Simulation summary

Q: What does DFT (r2SCAN) give for Er2Ni21B6 (Fm-3m, no. 225)?
A: The modulus of elasticity in shear is 85.8 GPa, the modulus of elasticity is 228 GPa, the ν is 0.33, the calculated density is 9.23 g/cc, the K is 221 GPa and the universal anisotropy is 0.02.

Q: What does DFT (r2SCAN) give for Ho2RhIn8 (P4/mmm, no. 123)?
A: The modulus of elasticity in shear is 33.8 GPa, the modulus of elasticity is 87.8 GPa, the ν is 0.30, the calculated density is 8.81 g/cc, the K is 72.5 GPa and the universal anisotropy is 0.04.

Task: estimate the DFT (r2SCAN) result for CrAu5 (C2/m).
Answer: modulus of elasticity in shear 30.7 GPa, modulus of elasticity 86.0 GPa, ν 0.40, calculated density 16.7 g/cc, K 144 GPa and universal anisotropy 0.92

Q: What does DFT (r2SCAN) give for La2WO6 (C2/c, no. 15)?
A: The modulus of elasticity in shear is 31 GPa and the modulus of elasticity is 83 GPa.